GaMg$_{3}$ in Pm$\bar{3}$m, no. 221 | PET-OMat-S (machine-learned potential) | unit cell volume (Z = 1): 81.92 Å³